Computed values

When monoclinic C2H7MnO8P (space group P21/c, No. 14) is calculated with r2SCAN+U+rVV10, the Mn 3d orbital occupancy per atom is 5.2, the Mn 3d-band center vs. VBM (occupied states) is -1.93 eV, the H 1s orbital occupancy per atom is 0.4, the H 1s-band center vs. VBM (occupied states) is -7.94 eV, the C 2p orbital occupancy per atom is 2.2 and the C 2p-band center vs. VBM (occupied states) is -6.53 eV.
When NaAg(NO3)2 (space group C2/c) is calculated with DFT (r2SCAN), the Ag 4d orbital occupancy per atom is 9.9, the Ag 4d-band center vs. VBM (occupied states) is -1.14 eV, the N 2p orbital occupancy per atom is 1.8, the N 2p-band center vs. VBM (occupied states) is -8.46 eV, the O 2p orbital occupancy per atom is 4.5 and the O 2p-band center vs. VBM (occupied states) is -3.91 eV.
When triclinic TlAg2TcBr8 (space group P-1, No. 2) is calculated with r2SCAN+rVV10, the Tl 6s orbital occupancy per atom is 1.6, the occupied Tl 6s band centre relative to EF is -5.09 eV, the Tl 6p orbital occupancy per atom is 1.1, the Ag 4d orbital occupancy per atom is 9.9, the occupied Ag 4d band centre relative to EF is -2.77 eV and the Tc 4d orbital occupancy per atom is 5.4.
We ran DFT (r2SCAN) on rhombohedral Mg3ZrCo8 (space group R3m, No. 160) and found that its Zr 4d orbital occupancy per atom is 3.4, its occupied Zr 4d band centre relative to EF is -2.60 eV, its Co 3d orbital occupancy per atom is 7.8 and its occupied Co 3d band centre relative to EF is -2.71 eV.
We ran DFT (r2SCAN) on cubic VCrMnGa (space group F-43m, No. 216) and found that its V 3d orbital occupancy per atom is 3.9, its occupied V 3d band centre relative to EF is -2.22 eV, its Cr 3d orbital occupancy per atom is 5.2, its occupied Cr 3d band centre relative to EF is -2.22 eV, its Mn 3d orbital occupancy per atom is 5.8 and its occupied Mn 3d band centre relative to EF is -2.66 eV.
We ran DFT (r2SCAN) on Sr5Cu3 (space group I4/mcm) and found that its Cu 3d orbital occupancy per atom is 9.9 and its occupied Cu 3d band centre relative to EF is -2.76 eV.
When triclinic C20H14O10Zn (space group P-1, No. 2) is calculated with r2SCAN+rVV10, the Zn 3d orbital occupancy per atom is 10, the Zn 3d-band center vs. VBM (occupied states) is -3.75 eV, the H 1s orbital occupancy per atom is 0.6, the H 1s-band center vs. VBM (occupied states) is -5.83 eV, the C 2p orbital occupancy per atom is 2.6 and the C 2p-band center vs. VBM (occupied states) is -4.96 eV.
When monoclinic Pb2UTeO8 (space group P21/c, No. 14) is calculated with DFT (r2SCAN), the O 2p orbital occupancy per atom is 4.8 and the O 2p-band center vs. VBM (occupied states) is -2.48 eV.
When hexagonal Ac3AlVS7 (space group P63, No. 173) is calculated with DFT (r2SCAN), the Al 3p orbital occupancy per atom is 1.6, the Ac 6d orbital occupancy per atom is 1.7, the Ac 5f orbital occupancy per atom is 0.4, the Ac 5f-band center vs. VBM (occupied states) is -2.86 eV, the V 3d orbital occupancy per atom is 3.8 and the V 3d-band center vs. VBM (occupied states) is -1.13 eV.
We ran DFT (r2SCAN) on TiNb6Au (space group Amm2) and found that its Ti 3d orbital occupancy per atom is 2.8, its occupied Ti 3d band centre relative to EF is -1.31 eV, its Nb 4d orbital occupancy per atom is 4.3, its occupied Nb 4d band centre relative to EF is -1.80 eV, its Au 5d orbital occupancy per atom is 9.4 and its occupied Au 5d band centre relative to EF is -5.49 eV.
We ran DFT (r2SCAN) on hexagonal Ti4AuGeC2 (space group P-6m2, No. 187) and found that its Ge 4p orbital occupancy per atom is 2.9, its occupied Ge 4p band centre relative to EF is -3.17 eV, its C 2p orbital occupancy per atom is 3.4 and its occupied C 2p band centre relative to EF is -3.50 eV.
We ran DFT (r2SCAN) on monoclinic Sc6C2NS2 (space group C2/m, No. 12) and found that its Sc 3d orbital occupancy per atom is 1.7, its occupied Sc 3d band centre relative to EF is -2.81 eV, its C 2p orbital occupancy per atom is 3.5, its occupied C 2p band centre relative to EF is -2.38 eV, its N 2p orbital occupancy per atom is 4.3 and its occupied N 2p band centre relative to EF is -3.87 eV.
We ran r2SCAN+rVV10 on C10H11ClO4S (space group P21) and found that its S 3p orbital occupancy per atom is 1.4, its S 3p-band center vs. VBM (occupied states) is -6.77 eV, its Cl 3p orbital occupancy per atom is 5.1 and its Cl 3p-band center vs. VBM (occupied states) is -2.18 eV.
When GaCrNbO6 (space group P42nm) is calculated with r2SCAN+U, the Ga 4s orbital occupancy per atom is 0.5, the Ga 4s-band center vs. VBM (occupied states) is -6.45 eV, the Ga 4p orbital occupancy per atom is 0.7, the Ga 4p-band center vs. VBM (occupied states) is -4.56 eV, the Cr 3d orbital occupancy per atom is 3.9 and the Cr 3d-band center vs. VBM (occupied states) is -3.12 eV.
When Ba5Ge2Bi (space group I4/mcm) is calculated with DFT (r2SCAN), the Bi 6s orbital occupancy per atom is 1.9, the occupied Bi 6s band centre relative to EF is -10.52 eV, the Bi 6p orbital occupancy per atom is 4.9 and the occupied Bi 6p band centre relative to EF is -2.08 eV.
When fluorite-type AuGa2 is calculated with DFT (r2SCAN), the Au 5d orbital occupancy per atom is 9.4, the occupied Au 5d band centre relative to EF is -5.79 eV, the Ga 4s orbital occupancy per atom is 1.2, the occupied Ga 4s band centre relative to EF is -6.32 eV, the Ga 4p orbital occupancy per atom is 2.0 and the occupied Ga 4p band centre relative to EF is -4.00 eV.